Computed values

DFT-LDA gives ScGaF6 (space group R-3) (remark: doubtful) a directionally averaged hole effective mass (harmonic mean) of 9.316 m₀.
vdW-DF3-opt2 predicts that KTa2RuSe3 (space group P2_1/m) has a heat of formation of -0.75 eV atom⁻¹.
HSE06 hybrid DFT gives CB electrons in Zn4V2O9 (space group P2_1) a 300 K Seebeck coefficient when doped to 1e+18 carriers per cubic centimeter of -655 uV/K, a 300 K Seebeck coefficient when doped to 1e+19 carriers per cubic centimeter of -456 uV/K, a 300 K Seebeck coefficient when doped to 1e+20 carriers per cubic centimeter of -258 uV/K and a 300 K Seebeck coefficient when doped to 1e+21 carriers per cubic centimeter of -62 uV/K.
r2SCAN meta-GGA gives the (001) facet of Li3Ta12O31 (space group Pm) (O termination above O and Ta2O2) an electron work function of 5.70 eV.
SOGGA predicts that VPd5 (space group Cmmm) has a density of states N(E) averaged over approximately EF ± 0.2 eV of 1.030 states/eV per atom, a spin polarisation in the vicinity of the Fermi level of 21.62 % and a highest spin moment of any atom of 0.460 Bohr magnetons.
mBJ predicts that SrCa2TeN4 (space group Pmn2_1) has a theoretical min. direct gap of 3.530 eV.
HSE06 hybrid DFT gives Cs4HTeBr (space group I4mm) a theoretical minimum direct band gap of 2.76 eV, a theoretical electronic band gap Eg with SOC included of 2.52 eV and a theoretical direct band gap with SOC of 2.52 eV.
r²SCAN+rVV10 gives GeTe (space group P3m1) a ρλ along the worst axis of 136 ×10⁻¹⁶ Ω m².